Computed values

Ca2CuZn4Ge3 in P-4m2, tetragonal was studied in r2SCAN, where its volume of the unit cell (Z = 1) equals 182.5 Å³. Within r2SCAN, BaSrCa2Au in P4/mmm is found to have a unit cell volume (5 atoms) of 223.0 Å³. Within MACE-MPA-0 (machine-learned potential), MnP-type iridium monosilicide is found to have a unit-cell volume of 115.2 Å³ and a number of formula units Z of 4. Within r2SCAN, chalcopyrite ZnGeP2 in I-42d is found to have a unit-cell volume (16 atoms) of 317.9 Å³ and a volume per atom of 19.87 Å³. magnesium silicon arsenide in R-3m, rhombohedral was studied in rSCAN, where its volume of the conventional unit cell (hexagonal axes, Z = 3) equals 224.9 Å³ and its volume per atom equals 18.74 Å³. Within PBE, Ti6CoAs4 in C2/m, monoclinic is found to have a unit cell volume (44 atoms) of 689.5 Å³ and a volume per atom of 15.67 Å³. Within PET-MAD-S 1.6 (machine-learned potential), Sr2PdAg in R3m, rhombohedral is found to have a unit cell volume (hexagonal axes) of 425.1 Å³, a number of atoms in the cell of 12 and a volume per atom of 35.42 Å³. Within r2SCAN, Y2CSb in R-3m is found to have a cell volume (hexagonal axes, 12 atoms) of 265.3 Å³ and a volume per atom of 22.11 Å³. Within r2SCAN+U+rVV10, NaVI3 in R3c, rhombohedral is found to have a cell volume (hexagonal axes) of 980.4 Å³, a number of atoms in the cell of 30 and a volume per atom of 32.68 Å³. TiLi3 in Pm-3m, cubic was studied in MACE-MPA-0 (machine-learned potential), where its cell volume equals 72.14 Å³ and its number of formula units Z equals 1. Within MS2, Tl3VS4 in I-43m is found to have a volume of the conventional unit cell of 428.5 Å³ and a number of atoms in the cell of 16. lanthanum scandate in P3m1, trigonal was studied in LDA, where its volume of the conventional unit cell equals 65.80 Å³ and its number of formula units Z equals 1.